First-principles data

HSE06+D3 predicts that trigonal Bi2F36Hg5Si4 (space group P-3m1) has a net magnetic moment μ of 0.00 μ_B/atom.

r2SCAN+rVV10 predicts that Tl2PbSiTe4 (space group I-42m) has a net magnetic moment μ of 0.00 μ_B/atom.

PBE gives cubic Mg3Nd (space group Pm-3m) (remark: 4f moments left out) a net magnetic moment μ of 0.00 μ_B/atom.

r2SCAN predicts that LuAlCO (space group P3m1) has a net magnetic moment μ of 0.00 μ_B/atom.

r2SCAN predicts that tetragonal Ru2ThZn2 (space group I4/mmm) has a net magnetic moment μ of 0.00 μ_B/atom.

r2SCAN+rVV10 gives LaAuO2(SeO4) (space group P2/c) a net magnetic moment μ of 0.00 μ_B/atom.

r2SCAN+rVV10 gives hexagonal Ga2La (space group P6/mmm) a net magnetic moment μ of 0.00 μ_B/atom.

PBE0 predicts that t-hafnium oxide has a net magnetic moment μ of 0.00 μ_B/atom.

r2SCAN predicts that hexagonal HfPSc8 (space group P6_3/mmc) has a net magnetic moment μ of 0.00 μ_B/atom.

r2SCAN predicts that K4Nb4V2O17 (space group P3m1) has a net magnetic moment μ of 0.00 μ_B/atom.

r2SCAN+U predicts that orthorhombic CoLi2O3 (space group Immm) has a net magnetic moment μ of 0.00 μ_B/atom.

r2SCAN+U gives rhombohedral NiO6PbSr3 (space group R-3c) a net magnetic moment μ of 0.00 μ_B/atom.

r2SCAN predicts that Cd2P3Cl (space group C2/c) has a net magnetic moment μ of 0.00 μ_B/atom.

HSEsol gives tetragonal CuNaSe2Sn (space group P4/nmm) a net magnetic moment μ of 0.00 μ_B/atom.

LAK gives tetragonal CeGa3Pt (space group I-4m2) a net magnetic moment μ of 0.18 μ_B/atom.

r2SCAN+rVV10 gives monoclinic CsGaTe2 (space group C2/c) a net magnetic moment μ of 0.00 μ_B/atom.